Compound & Space group & Theory & Result \\
\hline
K₂Mn(SO₄)₂·2H₂O & P1̄ & PBE+U & unit cell volume 481.1 Å³; number of formula units Z 2 \\
Y3CuSnS7 & P63 & r²SCAN & unit cell volume 513.6 Å³; number of atoms in the cell 24 \\
KV2F6 & P4/mmm & r²SCAN & unit cell volume 127.5 Å³; number of atoms in the cell 9 \\
ZrAl2Si & I4/mmm & r²SCAN & unit cell volume 133.3 Å³; number of formula units Z 2 \\
LuNbO₄ & P4/nbm & r2SCAN+D3(BJ) & unit cell volume 138.8 Å³; number of formula units Z 2 \\
RbK3ZnO3 & P1 & GGA-PBEsol & unit cell volume 166.4 Å³; number of atoms in the cell 8 \\
Li₂B₂H₇(BH₄) & P1 & GGA-PBE & unit cell volume (Z = 1) 173.6 Å³ \\
BaSrTa₂O₆ & P4/mmm & GGA-PBEsol & unit cell volume (10 atoms) 132.2 Å³ \\
RuCoNi₂Si₈ & R3m & GGA-PBEsol & unit cell volume (hexagonal axes) 477.6 Å³; number of formula units Z 3 \\
MgZrO3 & Cm & r²SCAN & unit cell volume 361.8 Å³; number of atoms in the cell 30 \\
Li₂AuSb & F4̄3m & r²SCAN & unit cell volume 281.4 Å³; number of formula units Z 4; volume per atom 17.59 Å³ \\
Bi₂InPSe₃ & R3m & rev-vdW-DF2 & unit cell volume (hexagonal axes) 599.3 Å³; number of formula units Z 3 \\
Rb2Pu3O8(TeO3)2 & P-1 & r2SCAN+U & unit cell volume (21 atoms) 375.7 Å³ \\
GaBrF & P1̄ & vdW-DF & unit cell volume (6 atoms) 144.1 Å³ \\
CaCdSn₂O₆ & R3 & SevenNet-0 (machine-learned potential) & unit cell volume (hexagonal axes) 412.1 Å³; number of formula units Z 3 \\
CaTh₃As₄ & P4/mmm & r²SCAN & unit cell volume 217.3 Å³; number of atoms in the cell 8 \\